Simulation summary

- Pb [Fm-3m]: SCAN isotropic shear modulus 11.3 GPa, isotropic Young's modulus 31.4 GPa, isotropic Poisson's ratio 0.385, elastic constant C11 53.0 GPa, elastic constant C12 42.0 GPa, elastic constant C13 42.0 GPa [observed: shear modulus 5.5 GPa (fcc), Young's modulus 16 GPa, Poisson's ratio 0.44 (fcc), C11 49.66 GPa (fcc, single crystal, 296 K), C12 39 GPa (fcc)]
- cubic KF [Fm-3m]: PBE isotropic shear modulus 16.7 GPa, isotropic Young's modulus 42.0 GPa, isotropic Poisson's ratio 0.259, elastic constant C11 58.9 GPa, elastic constant C12 14.1 GPa, elastic constant C13 14.1 GPa [observed: shear modulus 17 GPa (rocksalt), Young's modulus 41 GPa, Poisson's ratio 0.283 (rock salt, 300 K, Hill average of single-crystal constants, ultrasonic pulse), C11 65.6 GPa (NaCl structure, single crystal, 298 K, adiabatic, ultrasonic), C12 14.6 GPa (NaCl structure, single crystal, 298 K, adiabatic, ultrasonic)]